Calculated properties

At the DFT (r2SCAN) level, Sr2BN2Br (R-3m) shows a volume of 21.7 Å³/atom.

At the r2SCAN with HSE06 band edges level, an O monovacancy (V(O)) in Cu2MoO4 (Fddd) (in the growth limit that most favours this defect) shows a formation energy with Fermi level in mid gap of 2.52 eV.

According to DFT (r2SCAN), a dilute Sb solute in DyTiGe (P4/nmm) (remark: it replaces Ge; with a chemical potential of -2.39 eV for the replaced atom) has a heat of solution from its element of -2.59 eV.

According to DFT (r2SCAN), BaGa2GeS6 (P1) has an elastic constant (C44) of 21.1 GPa, an elastic constant (C55) of 11.4 GPa, an elastic constant (C66) of 18.0 GPa, an elastic constant (C14) of 4.6 GPa, an elastic constant (C15) of -0.6 GPa and an elastic constant (C16) of 5.6 GPa.

At the r2SCAN+rVV10 level, amorphous Zn55Si30Ga15 oxide (remark: a learned potential made the glass; this method failed its lab check; its conductivities tend to be low) shows a Allen-Feldman thermal conductivity at 300 K of 0.679 W/(m K) and a thermal diffusivity at 300 K of 0.287 mm²/s.

According to DFT (r2SCAN), the (101) surface of Mn3As2 (C2/m) (ending in As over As and 2 Mn) has a surface energy of 1.04 J/m2.

At the PET-MAD-S 1.6 (machine-learned potential) level, HfTiAl2 (P4/mmm) shows an elastic constant C44 of 103.1 GPa, a Poisson's ratio (Hill average) of 0.272, a longitudinal speed of sound in a polycrystal of 5.413 km/s, a transverse speed of sound in a polycrystal of 3.030 km/s and an elastic Debye temperature of 388.5 K.

According to r2SCAN+rVV10, C10H6Te2 (P-1) has an electron density of states mass of 2.3 m_e, an effective density of conduction states at 300 K of 8.7e+19 per cm³, a distance to the next conduction band of 0.30 eV, a hole mass of 2.7 m_e, a hole density of states mass of 4.1 m_e and an effective density of valence states at 300 K of 2.1e+20 per cm³.